First-principles data

r2SCAN+U run on CuF6Pd2 in #136 finished: hull distance = 23 meV atom⁻¹, calculated density = 5.53 g/cc
r2SCAN run on K2CaTiO4 in Pmn21 finished: hull distance = 83 meV atom⁻¹, atomization energy per atom = 5.19 eV atom⁻¹, calculated density = 2.58 g/cc
r2SCAN run on BiLuO4 in #14 finished: hull distance = 0.0 meV atom⁻¹, atomization energy per atom = 5.17 eV atom⁻¹, calculated density = 9.48 g/cc, formation energy E_f calculated with spin–orbit coupling (SOC) = -2.095 eV atom⁻¹
r2SCAN+rVV10 run on MnS4Si in #12 finished: hull distance = 40 meV atom⁻¹, atomization energy per atom = 4.17 eV atom⁻¹, calculated density = 3.19 g/cc
r2SCAN run on beta-Cu3O8V2 finished: hull distance = 1 meV atom⁻¹, atomization energy per atom = 5.08 eV atom⁻¹, calculated density = 4.68 g/cc; vs experiment: Cu3O8V2 (mcbirneyite, P-1): density = 4.5 g/cm³ (calculated from X-ray cell)
r2SCAN+rVV10 run on AuCs3O2 in #14 finished: hull distance = 0.0 meV atom⁻¹, atomization energy per atom = 3.16 eV atom⁻¹, calculated density = 6.18 g/cc, formation energy E_f calculated with spin–orbit coupling (SOC) = -1.183 eV atom⁻¹
r2SCAN+rVV10 run on C13H22O2 in #9 finished: hull distance = 139 meV atom⁻¹, atomization energy per atom = 4.44 eV atom⁻¹, calculated density = 1.21 g/cc
r2SCAN run on BaCsErO3 in #63 (remark: 4f levels left out) finished: hull distance = 0.0 meV atom⁻¹, calculated density = 6.20 g/cc